When Zr₂Se₃ (C2/m, #12) is calculated with r2SCAN+rVV10, the volume of the conventional unit cell (Z = 4) is 457.6 Å³.
We ran r2SCAN on CuZn₂Al (I-4m2, #119) and found that its volume of the unit cell is 109.5 Å³, its number of atoms in the cell is 8 and its volume per atom is 13.69 Å³.
When MgTiRhPt (P-42m, #111) is calculated with r2SCAN, the cell volume (Z = 4) is 242.1 Å³.
When Zn2CdHgTe2Se2 (C2) is calculated with r2SCAN, the cell volume V is 459.3 Å³ and the number of atoms in the cell is 16.
We ran PET-OMat-S (machine-learned potential) on rock-salt LaTe (Fm-3m, #225) and found that its unit cell volume is 272.5 Å³ and its number of formula units Z is 4.
When TlGaSeTe (P4mm, #99) is calculated with PBEsol, the volume of the conventional unit cell (4 atoms) is 101.3 Å³.
When Co₃NiPt₅ (I4mm, #107) is calculated with r2SCAN, the volume of the conventional unit cell (Z = 2) is 243.2 Å³.
We ran optB88-vdW on WC (P6₃mc, #186) and found that its unit cell volume (Z = 4) is 102.8 Å³ and its volume per atom is 12.85 Å³.
When MgZrRhZn (F-43m, #216) is calculated with LDA, the cell volume is 257.6 Å³ and the number of formula units Z is 4.
When Ti₂Nb₃W₅Si₈N₂₂ (P3m1, #156) is calculated with r2SCAN, the cell volume V (40 atoms) is 416.8 Å³ and the volume per atom is 10.42 Å³.
We ran HISS on La₂Lu₂S₄TeSe (C2, #5) and found that its volume of the conventional unit cell (20 atoms) is 617.0 Å³ and its volume per atom is 30.85 Å³.
When CuZn₂WAs₄ (I-42m, #121) is calculated with HISS, the volume of the conventional unit cell is 357.8 Å³, the number of formula units Z is 2 and the volume per atom is 22.36 Å³.
When MgZr5 (P-62m) is calculated with r2SCAN, the volume of the unit cell (Z = 1) is 138.5 Å³ and the volume per atom is 23.09 Å³.
We ran AM05 on BeMgCd₂Te₄ (P-42m, #111) and found that its unit-cell volume is 247.3 Å³ and its number of atoms in the cell is 8.
We ran MACE-MPA-0 (machine-learned potential) on BaPd₂PAs (P4mm, #99) and found that its unit cell volume (5 atoms) is 108.9 Å³.
When SrLa (Cmmm, #65) is calculated with PBEsol+U, the cell volume (4 atoms) is 165.3 Å³ and the volume per atom is 41.34 Å³.